Computed values

Sr2Ca2Sb2O (I4/mmm) | perturbation theory (r2SCAN) | electronic permittivity, as AMSET was given it 7.4
Cs$_{2}$RbAg$_{3}$P$_{2}$ (R$\bar{3}$m, #166) | perturbation theory (r2SCAN) | electronic permittivity, as AMSET was given it 6.2
CuBe2GaTe4 (I-42m) | perturbation theory (r2SCAN) | electronic permittivity, as AMSET was given it 8.7
ScNbPd2Sn2 (R3m) | perturbation theory (r2SCAN) | electronic permittivity, as AMSET was given it 20.7
chalcopyrite CuGaSe$_{2}$ | perturbation theory (r2SCAN) | electronic permittivity, as AMSET was given it 9.6
HgZnTe$_{2}$ (I$\bar{4}$2d, #122) | perturbation theory (r2SCAN) | electronic permittivity, as AMSET was given it 10.5